First-principles data

NpSbS [No. 129] by PBEsol -> conventional cell volume 132.7 Å³, number of formula units Z 2
CsLaTiO4 [No. 62] by r²SCAN -> conventional cell volume (Z = 4) 470.1 Å³
Sr3Ga2TaO9 [No. 164] by r²SCAN -> conventional cell volume 182.8 Å³, number of atoms in the cell 15
Pt3Te2 [No. 164] by r²SCAN -> conventional cell volume (Z = 1) 119.6 Å³
CaNd2Os3Si9 [No. 107] by r²SCAN -> conventional cell volume 533.1 Å³, number of formula units Z 2, volume per atom 17.77 Å³
RuIn3 [P42/mnm] by r2SCAN+D3 -> conventional cell volume (Z = 4) 354.7 Å³
Gd2Rh3Al [R-3m] by HSE06 -> conventional cell volume (hexagonal axes, 18 atoms) 323.1 Å³, volume per atom 17.95 Å³
YMn2P2 [I4/mmm] by r²SCAN -> conventional cell volume 161.0 Å³, number of formula units Z 2